rhombohedral As2TeS2 (R-3m) was studied in HSE06, on the structure from r2SCAN+rVV10, where its ion-clamped dielectric constant from the HSE06 hybrid functional equals 25.47.